Simulation summary

Task: estimate the r²SCAN shifted to the HSE06 gap result for monoclinic Sr2CaWO6 (C2/m).
Answer: refractive index at long wavelengths 2.01, electronic permittivity 4.02, refractive index at 589 nm 2.06, birefringence at long wavelengths 0.017, birefringence at 589 nm 0.019 and Abbe number 28

Q: What does r²SCAN+rVV10 give for P4mm BaTiO3(100) on Pm-3m KZnF3(100)?
A: The work of separation is 2.05 J/m², the shortest distance across is 1.97 Å and the interface dipole is -2.51 eV.

Q: What does r²SCAN shifted to the HSE06 gap give for stillwellite-type PrGeBO5 (P31)?
A: The refractive index at long wavelengths is 1.80, the electronic permittivity is 3.24, the refractive index at 589 nm is 1.82, the birefringence at long wavelengths is 0.041, the birefringence at 589 nm is 0.043 and the Abbe number is 57.

Task: estimate the r2SCAN result for rhombohedral Ti2PtAl3 (R-3m).
Answer: lowest optical phonon at the zone centre (negative if imaginary) 96.94 cm⁻¹

Q: What does r²SCAN+rVV10 give for orthorhombic Sr2ZnP2 (Ibam) (at a temperature of 300 K)?
A: The cubic forces at classical thermal displacements percent of harmonic is 19, the four phonon percent of heat carrying phonons scattering is 6 and the tunnelling percent of conductivity is 6.

Task: estimate the r²SCAN+rVV10 result for monoclinic CeMgCl6 (C2/m).
Answer: effective density of valence states at 300 K 2.2e+20 per cm³ and distance to the next valence band 0.14 eV

Task: estimate the HSE06 result for O 1s core-level photoemission in alpha-Bi2O2(SeO3) (Aem2).
Answer: binding energy from the valence band top 527.35 eV

Q: What does r2SCAN give for orthorhombic ScCd7 (Cmcm)?
A: The interband ε2 (0.5 eV) is 97, the interband ε2 (0.75 eV) is 60, the interband ε2 (1 eV) is 42, the interband ε2 (1.25 eV) is 39, the interband ε2 (1.5 eV) is 38 and the interband ε2 (2 eV) is 26.

Task: estimate the r2SCAN result for orthorhombic Zn7P10 (Fdd2) (at a temperature of 300 K).
Answer: lattice thermal conductivity 0.95 W/(m K), isotopically pure lattice thermal conductivity 0.95 W/(m K), lattice thermal conductivity in 100 nm grains 0.71 W/(m K), lattice thermal diffusivity 0.47 mm²/s, isochoric heat capacity 2.03 MJ/(m³ K) and heat capacity weighted anharmonic linewidth percent of frequency 3.8

Task: estimate the r2SCAN result for tetragonal NbNi6Ga (P4/mmm).
Answer: shear modulus 103 GPa, Young's modulus 266 GPa, Poisson ratio 0.30, density 9.27 g/cm³, hydrostatic bulk modulus 217 GPa and universal anisotropy index 0.56

Q: What does r2SCAN give for monoclinic LiSbTe3O12 (P2)?
A: The volume is 12.3 Å³/atom.

Q: What does r2SCAN give for tetragonal Y2Cu3ZnGa4 (P-4m2)?
A: The interband ε2 (0.5 eV) is 45, the interband ε2 (0.75 eV) is 36, the interband ε2 (1 eV) is 25, the interband ε2 (1.25 eV) is 21, the interband ε2 (1.5 eV) is 18 and the interband ε2 (2 eV) is 8.3.

Task: estimate the r²SCAN+rVV10 with HSE06 band edges result for orthorhombic InS(101)/rhombohedral B6As(01-12).
Answer: valence offset (film less substrate) 0.29 eV and conduction offset (film less substrate) -1.21 eV

Task: estimate the r²SCAN+rVV10 result for monoclinic C9H4FeN2O4 (P21/c).
Answer: mean electron mass 13.00 m_e

Q: What does r2SCAN give for orthorhombic Ti3Mn (Immm)?
A: The energy of formation is -0.06 eV/atom.

Q: What does r²SCAN+SOC give for orthorhombic Cd2OS (Cmc21) (remark: The undoped crystal's own electrons and holes change the coefficient by 10 μV/K or more up to 10¹⁸ per cm³ at 600 K and up to 10¹⁹ at 900 K, and the second set's often at heavier doping and lower temperature too. Those values, of which some even have their sign reversed, hang on the gap, and on giving electrons and holes the same relaxation time. r2SCAN usually makes a gap too narrow. HSE06 gives these bands a gap of 1.06 eV)?
A: The undoped Seebeck coefficient (a, 300 K) is -172 μV/K, the undoped Seebeck coefficient (a, 600 K) is -4 μV/K, the undoped Seebeck coefficient (a, 900 K) is 47 μV/K, the undoped Seebeck coefficient (b, 300 K) is -728 μV/K, the undoped Seebeck coefficient (b, 600 K) is -367 μV/K and the undoped Seebeck coefficient (b, 900 K) is -261 μV/K.

Q: What does r2SCAN give for trigonal SrAlGeH (P3m1) (biaxially strained by +2% in the (10-10) plane, cell otherwise fixed)?
A: The energy relative to the unstrained cell is 5.667 meV/atom, the mean in-plane stress, positive in tension is 2.331 GPa and the hole mass (harmonic mean over directions) is 0.998 m_e.

Task: estimate the r2SCAN result for orthorhombic Cr2SeS2 (Immm).
Answer: distance to the next valence band of its spin 0.15 eV

Q: What does HSE06 give for the germanium–strontium complex (Ge_Zr–Sr_Zr) in m-ZrO2?
A: The net spin moment (charge -2) is 0 μB and the net spin moment (charge -4) is 0 μB.

Task: estimate the r2SCAN result for rhombohedral Li2(BH4)(NH2) (R-3) (remark: without LO-TO splitting).
Answer: top optical phonon 3491 cm-1

Q: What does r2SCAN give for monoclinic V2CuAl (P21/m)?
A: The elastic constant (C11) is 247 GPa, the elastic constant (C12) is 155 GPa, the elastic constant (C13) is 69.5 GPa, the elastic constant (C22) is 233 GPa, the elastic constant (C23) is 117 GPa and the elastic constant (C33) is 304 GPa.

Task: estimate the r²SCAN0 result for Ca2MgO3 (P-3m1).
Answer: computed least direct gap 7.36 eV, density 3.49 g/cm³ and energy above competing phases 89 meV/atom

Task: estimate the r2SCAN result for orthorhombic V3NiIr2Ga2Al (Amm2).
Answer: states at the Fermi level per eV per atom of its element (V 3d) 0.89, states at the Fermi level per eV per atom of its element (Ni 3d) 0.35, states at the Fermi level per eV per atom of its element (Ir 5d) 0.23, states at the Fermi level per eV per atom of its element (Ga 4s) 0.013, states at the Fermi level per eV per atom of its element (Ga 4p) 0.11 and states at the Fermi level per eV per atom of its element (Al 3p) 0.096

Task: estimate the r²SCAN+rVV10 result for Sr2CaScSe4 (P2/m).
Answer: nearest neighbours (Sc–Se) 2.82 Å, nearest neighbours (Ca–Se) 2.91 Å and nearest neighbours (Sr–Se) 3.03 Å

Q: What does r²SCAN+U give for rhombohedral Na2LiVCl6 (R3)?
A: The net moment is 0.20 μB/atom.

Task: estimate the r2SCAN result for orthorhombic LaMgB3O7 (Cmme).
Answer: mean Bader basin volume (La) 17.8 Å³, mean Bader basin volume (Mg) 4.5 Å³, mean Bader basin volume (B) 1.2 Å³ and mean Bader basin volume (O) 12.0 Å³

Q: What does r²SCAN+rVV10 give for monoclinic Tl2Cu2UTe4 (C2/m)?
A: The states at Fermi level with spin-orbit coupling is 0.27 per eV per atom.

Task: estimate the PBEsol result for tetragonal MnZnCu2Te4 (P-42m) (remark: not the ground state).
Answer: net moment 0.00 μB/atom

Q: What does r2SCAN give for cubic Y4MgGa12 (Im-3m)?
A: The wavelength (dip in reflectance) is 690 nm and the reflectance (dip in reflectance) is 63 %.

Task: estimate the r²SCAN+rVV10 with HSE06 band edges result for cubic BAs(111)B/orthorhombic BaAu2P4(011).
Answer: valence offset (film less substrate) -0.05 eV and conduction offset (film less substrate) 0.93 eV

Q: What does HSE06 give for monoclinic LaV3O6 (C2/m)?
A: The energy of formation is -2.97 eV/atom.

Task: estimate the r²SCAN+rVV10 result for Ti2Mo2Se5Te3 (P3m1) (+3% biaxial strain in the (0001) plane, other dimensions held) (remark: without LO-TO splitting).
Answer: top optical phonon 318 cm-1